{"compound": "CdSc2O2", "space_group": "No. 139", "method": "r²SCAN with the coupling to phonons", "linear specific heat coefficient γel (r2SCAN, incl. any SOC correction) [mJ/(mol K²)]": 2.93}
{"compound": "C49 hafnium digermanide", "method": "Eliashberg theory (on r²SCAN's linear response, with PBEsol's spin-orbit correction)", "linear specific heat coefficient γel (r2SCAN, incl. any SOC correction) [mJ/(mol K²)]": 2.35, "Tc (anisotropic Eliashberg, r2SCAN, any SOC correction included) [K]": 0.0, "electron-phonon coupling strength": 0.32, "isotropic Migdal–Eliashberg critical temperature [K]": 0.0, "λ × mean-squared phonon energy from r2SCAN (SOC correction included, if any) [meV²]": 112, "logarithmic average phonon frequency ω_log in r2SCAN, including any spin-orbit correction [meV]": 16.2, "experiment": "superconducting temperature = 2.2 K"}